With vdW-DF3-opt2, we obtain for TaNb3Se2 (P4mm) a conventional cell volume of 112.6 Å³, a number of formula units Z of 1 and a volume per atom of 18.76 Å³.
Calculations on As1 Na1 Se2 (Pbca, no. 61) with revPBE yield a conventional cell volume of 1963 Å³ and a number of formula units Z of 16.
Calculations on As2 Ru2 Y1 (I4/mmm, no. 139) with r2SCAN+rVV10 yield a conventional cell volume (Z = 2) of 172.9 Å³ and a volume per atom of 17.29 Å³.
With DFT-r2SCAN, we obtain for B4 Co4 La1 (P4_2/n, no. 86) a conventional cell volume of 189.4 Å³, a number of atoms in the cell of 18 and a volume per atom of 10.52 Å³.
With SevenNet-l3i5 (machine-learned potential), we obtain for B1 HfN a conventional cell volume (Z = 4) of 93.40 Å³ and a volume per atom of 11.67 Å³.
With r2SCAN+U, we obtain for Fe1 Na1 O4 Pb1 (Pmc2_1, no. 26) a conventional cell volume of 336.8 Å³ and a number of atoms in the cell of 28.
With SCAN+rVV10, we obtain for ordered CdS0.25Se0.75 (Amm2, no. 38) a conventional cell volume of 439.8 Å³, a number of atoms in the cell of 16 and a volume per atom of 27.49 Å³.
Calculations on Ir2 Pd1 Si2 (P-3m1, no. 164) with DFT-r2SCAN yield a conventional cell volume (5 atoms) of 72.23 Å³.
Calculations on As2 U1 (Fm-3m, no. 225) with DFT-PBE yield a conventional cell volume (12 atoms) of 288.4 Å³.
With HISS, we obtain for fluorite-type AuIn2 a conventional cell volume of 281.0 Å³ and a number of atoms in the cell of 12.
Calculations on C2 Nb1 Si1 (Pm, no. 6) with PET-OMAD-S (machine-learned potential) yield a conventional cell volume of 237.7 Å³ and a number of formula units Z of 5.
Calculations on Cd1 Hf4 Mg3 Ni6 (Pm, no. 6) with DFT-r2SCAN yield a conventional cell volume of 229.3 Å³ and a number of atoms in the cell of 14.
With DFT-PBEsol, we obtain for AlB2-type VB2 (P6/mmm, no. 191) a conventional cell volume (Z = 1) of 22.99 Å³ and a volume per atom of 7.663 Å³.
With DFT-r2SCAN, we obtain for Al1 Co1 Rh1 Zn1 (F-43m, no. 216) a conventional cell volume (Z = 4) of 201.9 Å³.
With r2SCAN+rVV10, we obtain for Co1 Te5 Ti2 (P6_3/mmc, no. 194) a conventional cell volume of 421.6 Å³ and a number of atoms in the cell of 16.
With N12, we obtain for PdPtAgZn (I4/mmm) a conventional cell volume of 239.6 Å³ and a number of atoms in the cell of 16.
With DFT-HSE06, we obtain for Ge1 Mg1 O4 Zn1 (Imma, no. 74) a conventional cell volume (Z = 4) of 285.3 Å³ and a volume per atom of 10.19 Å³.
Calculations on O8 Ru1 Ta3 (R-3, no. 148) with SevenNet-0 (machine-learned potential) yield a conventional cell volume (hexagonal axes, Z = 3) of 390.6 Å³.
With revPBE, we obtain for delafossite LaCuO2 a conventional cell volume (hexagonal axes) of 225.0 Å³, a number of atoms in the cell of 12 and a volume per atom of 18.75 Å³.
Calculations on TiHfZr2 (P4/mmm) with PET-OMat-S (machine-learned potential) yield a conventional cell volume of 86.00 Å³ and a number of atoms in the cell of 4.
With DFT-r2SCAN, we obtain for Ga6 Sc1 Y2 (P6/mmm, no. 191) a conventional cell volume (9 atoms) of 180.9 Å³.
Calculations on Mo1 Te4 W1 (P2_1/m, no. 11) with r2SCAN+D3(BJ) yield a conventional cell volume of 310.8 Å³, a number of formula units Z of 2 and a volume per atom of 25.90 Å³.
Calculations on Pt8In2P (P4/mmm) with DFT-r2SCAN yield a conventional cell volume of 175.0 Å³ and a number of atoms in the cell of 11.
Calculations on I2 Si1 (R-3m, no. 166) with r2SCAN+D4 yield a conventional cell volume (hexagonal axes, Z = 3) of 314.3 Å³.